{"compound": "La6RhO12", "space_group": "R-3", "method": "r2SCAN", "effective valence band density of states (300 K) [cm⁻³]": 5.8e+20, "ΔE to next VB (same spin) [eV]": 0.01, "magnitude of the VBM offset between spin channels [eV]": 0.03}
{"compound": "CaCr2O(PO4)2", "space_group": "Pnma", "method": "r²SCAN+U", "effective valence band density of states (300 K) [cm⁻³]": 6.9e+20, "ΔE to next VB (same spin) [eV]": 0.00, "magnitude of the VBM offset between spin channels [eV]": 1.55}
{"compound": "RbMgVCl6", "space_group": "C2", "method": "r²SCAN+U+rVV10", "effective valence band density of states (300 K) [cm⁻³]": 9.3e+20, "ΔE to next VB (same spin) [eV]": 0.00, "magnitude of the VBM offset between spin channels [eV]": 1.01}
{"compound": "Na5MnS4", "space_group": "Pmmn", "method": "r2SCAN", "effective valence band density of states (300 K) [cm⁻³]": 1e+20, "ΔE to next VB (same spin) [eV]": 0.00, "magnitude of the VBM offset between spin channels [eV]": 0.94}
{"compound": "Na2SrVO(PO4)2", "space_group": "Pnma", "method": "r²SCAN+U", "effective valence band density of states (300 K) [cm⁻³]": 7.8e+20, "ΔE to next VB (same spin) [eV]": 0.00, "magnitude of the VBM offset between spin channels [eV]": 1.05}
{"compound": "AgCu2F8", "space_group": "I222", "method": "r2SCAN", "effective valence band density of states (300 K) [cm⁻³]": 7.2e+20, "ΔE to next VB (same spin) [eV]": 0.00, "magnitude of the VBM offset between spin channels [eV]": 0.13}
{"compound": "CsPdScCl6", "space_group": "P312", "method": "r²SCAN+rVV10", "effective valence band density of states (300 K) [cm⁻³]": 6.5e+20, "ΔE to next VB (same spin) [eV]": 0.00, "magnitude of the VBM offset between spin channels [eV]": 0.76}
{"compound": "NaIn2TiI6", "space_group": "P1", "method": "r²SCAN+U+rVV10", "effective valence band density of states (300 K) [cm⁻³]": 1.3e+20, "ΔE to next VB (same spin) [eV]": 0.11, "magnitude of the VBM offset between spin channels [eV]": 0.12}